Co3Sn4 [C2/m, no. 12] was studied in r2SCAN, where its conventional cell volume equals 251.2 Å³ and its number of atoms in the cell equals 14.
SrMg2Au2Al2 [R-3m, no. 166] was studied in PBEsol, where its conventional cell volume (hexagonal axes, 21 atoms) equals 462.4 Å³.
Within PBEsol, VNiP [P4/nmm, no. 129] is found to have a cell volume V of 68.64 Å³, a number of formula units Z of 2 and a volume per atom of 11.44 Å³.
Within r2SCAN+U, Ba2FeZrO6 [R-3m] is found to have a volume of the conventional unit cell (hexagonal axes) of 813.6 Å³ and a number of atoms in the cell of 60.
Os2PO5 [I4_1/amd, no. 141] was studied in r2SCAN, where its unit cell volume equals 376.0 Å³ and its number of formula units Z equals 4.
CuAsSe2 [Pnma, no. 62] was studied in r2SCAN+rVV10, where its conventional cell volume (16 atoms) equals 348.0 Å³.
Within r2SCAN+D4, ErPSe4 [P-1] is found to have a volume of the unit cell of 323.4 Å³ and a number of atoms in the cell of 12.
InAl3P3Bi [P3m1] was studied in PET-MAD-S 1.6 (machine-learned potential), where its conventional cell volume equals 195.2 Å³, its number of atoms in the cell equals 8 and its volume per atom equals 24.40 Å³.
Within SevenNet-l3i5 (machine-learned potential), Be3ZnS2Se2 [R3m, no. 160] is found to have a volume of the unit cell (hexagonal axes) of 417.4 Å³, a number of atoms in the cell of 24 and a volume per atom of 17.39 Å³.
Within PBEsol, ScAsO3 [R3m, no. 160] is found to have a unit cell volume (hexagonal axes) of 216.1 Å³ and a number of formula units Z of 3.
Within PBEsol, orthorhombic ZnSiN2 [Pna2_1, no. 33] is found to have a unit cell volume (Z = 4) of 165.9 Å³.
Within PBEsol, PtNiSi [F-43m, no. 216] is found to have a cell volume of 171.4 Å³, a number of atoms in the cell of 12 and a volume per atom of 14.28 Å³.
Within PBEsol, Mg5Pd4Ni [P4/mmm, no. 123] is found to have a unit cell volume (Z = 1) of 151.4 Å³ and a volume per atom of 15.14 Å³.
Ag2W2O7 [P-1, no. 2] was studied in r2SCAN, where its cell volume V (Z = 2) equals 297.0 Å³ and its volume per atom equals 13.50 Å³.
Within PET-MAD-S 1.6 (machine-learned potential), CsAgBr2 [P4/nmm, no. 129] is found to have a cell volume of 286.6 Å³ and a number of atoms in the cell of 8.
NbFeNi [Pma2, no. 28] was studied in SOGGA, where its unit cell volume equals 148.5 Å³ and its number of atoms in the cell equals 12.